PtIr2CoLa6 in R3, rhombohedral | r2SCAN meta-GGA | ħω_p: 2.39 eV | root mean square (RMS) electron velocity on the Fermi surface: 2.99 ×10⁵ m/s | interconnect figure of merit ρλ: 27.9 ×10⁻¹⁶ Ω m² | lowest free-carrier plasma energy: 2.33 eV | maximum plasma frequency: 2.50 eV | resistivity–mean free path product along the best axis: 26.4 ×10⁻¹⁶ Ω m²
TiBa2Te4 in P21/m, monoclinic | r2SCAN+rVV10 | electron effective mass m*: 1.80 m_e
Sc3Se4 in R-3m, rhombohedral | r2SCAN+rVV10 | imaginary part of the interband dielectric function at 3 eV: 9.0 | imaginary part of the interband dielectric function at 5 eV: 7.2
CrB-type YSi in Cmcm, orthorhombic | r2SCAN meta-GGA | volume per atom: 21.7 Å³/atom
CaSr2Se3 in P-3m1, trigonal, T = 300 K | r2SCAN+rVV10 | lattice thermal conductivity: 9.0 W m-1 K-1 | lattice thermal conductivity κl in the absence of isotopic disorder: 9.5 W m-1 K-1 | κL at 100 nm grain size: 6.2 W m-1 K-1 | lattice thermal diffusivity (D_lat): 6.4 mm²/s | heat capacity at constant volume (Cv): 1.39 MJ/(m³ K) | mode-heat-capacity-weighted average anharmonic linewidth as a percentage of frequency: 0.76
RhBa2 in P63mc, hexagonal | r2SCAN+rVV10 | cohesive energy per atom: 3.57 eV/atom | ρ: 5.10 g/cm^3
V2CrGe in P42/mmc | r2SCAN meta-GGA | modulus of elasticity in shear: 110 GPa | Young's modulus (Y): 268 GPa | Poisson ratio (ν): 0.22 | ρ: 7.26 g/cm^3 | B: 158 GPa | universal anisotropy: 0.12
C18H30Br2N6O8 in P-1 | r2SCAN+rVV10 | n-type DOS effective mass: 4.6 m_e | CB effective density of states at 300 K: 2.4e+20 cm^-3 | energy separation to the next conduction band: 0.18 eV | mh*: 43 m_e | hole DOS mass mdh: 16 m_e | valence-band effective DOS at 300 K: 1.5e+21 cm^-3
InCdPS in R3m, rhombohedral, temperature: 300 | r2SCAN meta-GGA | lattice thermal conductivity κL in the c direction at 300 K from the phonon BTE with the r2SCAN functional: 17.90 W m-1 K-1
Pb3Pt2 in P-3m1, trigonal | vdW-DF2 | volume per atom: 29.0 Å³/atom
GaCr2C in P63/mmc, hexagonal | PBE+D3 | c33: 349 GPa | c44: 142 GPa | c66: 129 GPa
KSbS in P21/m, monoclinic | MACE-MPA-0 (machine-learned potential) | lowest zone-center optical phonon frequency (negative if imaginary): 13.54 1/cm
Mn3Si in I4/mmm, tetragonal | r2SCAN meta-GGA | magnetization: 0.26 T | spin polarization of the density of states at the Fermi level: -77 %
Li2TaNbO6 in Imm2 | DFT (PBEsol) | E_form: -2.60 eV/atom
CdAsP in I212121, orthorhombic | HSE06+SOC | S (undoped, τ ∝ 1/DOS, 600 K): -856 μV K⁻¹ | S (undoped, τ ∝ 1/DOS, 900 K): -592 μV K⁻¹
ZrGeSeTe3 in Cmc21, orthorhombic, ultrathin sheet, 2 monolayers | rVV10 | cleavage energy: 0.46 J m-2
In3ZnAu2Ca2 in Cm, monoclinic | r2SCAN meta-GGA | D(EF) with spin-orbit interaction: 0.36 per eV per atom
Na2SrNpCl8 in P2/m | r2SCAN+rVV10 | distance to the convex hull: 57 meV per atom | cohesive energy per atom: 3.95 eV/atom | ρ: 3.17 g/cm^3 | SOC-corrected formation energy: -2.317 eV/atom
In2GaAlAs4 in Cm | HSE06 hybrid DFT | As–neighbour distance averaged over the 4 closest atoms: 2.553 Å
Al4Pd5Sc in P4/mmm, tetragonal | r2SCAN meta-GGA | cell parameter a: 3.076 Å | cell length c: 15.75 Å | ρ: 7.632 g/cm^3 | mean nearest-neighbor separation: 2.650 Å
La2FeTe4 in P21 | r2SCAN+rVV10 | E_form: -1.26 eV/atom
alpha-SnO in P4/nmm, F on O's site next to a vacancy of O | HSE06 hybrid DFT | net spin magnetic moment ms at defect charge +3: 0 μB | net spin magnetic moment ms at defect charge +1: 0 μB
Al3RuMn in I4mm, tetragonal | r2SCAN meta-GGA | bulk elastic modulus: 138 GPa
Pb2Ti3O8 in C2/m, electrons | r2SCAN+SOC | Seebeck coefficient at 600 K and a carrier concentration of 1e+18 cm⁻³: -669 μV K⁻¹ | Seebeck coefficient at 600 K and a carrier concentration of 1e+19 cm⁻³: -471 μV K⁻¹ | Seebeck coefficient at 600 K and a carrier concentration of 1e+20 cm⁻³: -280 μV K⁻¹ | Seebeck coefficient at 600 K and a carrier concentration of 1e+21 cm⁻³: -127 μV K⁻¹
Pd4NbMg3 in P4/mmm, tetragonal | r2SCAN meta-GGA | ρλ along the worst axis: 13.1 ×10⁻¹⁶ Ω m²
PuIn3Br6 in P21/c, monoclinic | r2SCAN+U | shortest Pu–Br distance: 2.88 Å | shortest In–Br distance: 3.18 Å
Pt2Pd2Mg3 in C2/m, monoclinic | r2SCAN meta-GGA | imaginary part of the interband dielectric function at 3 eV: 8.7 | imaginary part of the interband dielectric function at 5 eV: 5.5
ordered LiMg0.5Hg0.5Sb in P-4m2, tetragonal | PET-OMAD-S (machine-learned potential) | lowest zone-center optical phonon frequency (negative if imaginary): 34.99 1/cm
ZnBaP2O7 in P-1, triclinic, T = 300 K | r2SCAN meta-GGA | lattice thermal conductivity along the a axis: 2.1 W m-1 K-1 | κph ∥ b: 1.1 W m-1 K-1 | lattice thermal conductivity κl in the c direction: 1.6 W m-1 K-1
AlPd4La2Si3 in P-4m2, tetragonal | r2SCAN meta-GGA | density of electronic states at εF: 0.55 per eV per atom
D022 InPd3, Fe substituting for Pd (Fe_Pd) (site 2 of 2), 1 out of 24 | DFT (PBEsol) | N(E) within ~0.4 eV of EF: 0.549 states/eV per atom | spin polarization near the Fermi level: -19.10 % | cell spin magnetic moment: 3.468 μB | maximum spin magnetic moment on a single atom: 2.997 μB
La6As3P2Se in C2/m, monoclinic | r2SCAN+rVV10 | elastic stiffness C46: -9.5 GPa